At the r²SCAN level, Zr<sub>2</sub>Pt<sub>2</sub>GaBi (I-42d) shows a phonon contribution to the entropy (T = 50 K) of 24.0 J/(mol K), a phonon contribution to the entropy (T = 100 K) of 78.6 J/(mol K), a phonon contribution to the entropy (T = 200 K) of 163.8 J/(mol K), a phonon contribution to the entropy (T = 298 K) of 219.6 J/(mol K), a phonon contribution to the entropy (T = 600 K) of 321.6 J/(mol K) and a phonon contribution to the entropy (T = 1000 K) of 397.8 J/(mol K).
At the r²SCAN+rVV10 level, 3R-MoSeS (R3m) shows a phonon contribution to the entropy (T = 50 K) of 4.8 J/(mol K), a phonon contribution to the entropy (T = 100 K) of 18.6 J/(mol K), a phonon contribution to the entropy (T = 200 K) of 49.8 J/(mol K), a phonon contribution to the entropy (T = 298 K) of 74.1 J/(mol K), a phonon contribution to the entropy (T = 600 K) of 123.0 J/(mol K) and a phonon contribution to the entropy (T = 1000 K) of 160.2 J/(mol K).
According to r²SCAN, Li2BeSiO4 (C2221) has a phonon contribution to the entropy (T = 50 K) of 1.6 J/(mol K), a phonon contribution to the entropy (T = 100 K) of 12.8 J/(mol K), a phonon contribution to the entropy (T = 200 K) of 50.4 J/(mol K), a phonon contribution to the entropy (T = 298 K) of 91.2 J/(mol K), a phonon contribution to the entropy (T = 600 K) of 196.0 J/(mol K) and a phonon contribution to the entropy (T = 1000 K) of 288.8 J/(mol K).